First-principles data

## MgRh3O6 [P2/m]
Meep, on r2SCAN results
wire-grid polarisation extinction ratio for 365 nm light: 23.7 dB
optical transmission through the wire-grid polarizer (WGP) at 365 nm: 67 %

## Pd13Te2 [No. 2]
Meep, on r2SCAN results
wire-grid polarisation extinction ratio for 365 nm light: 22.8 dB
optical transmission through the wire-grid polarizer (WGP) at 365 nm: 66 %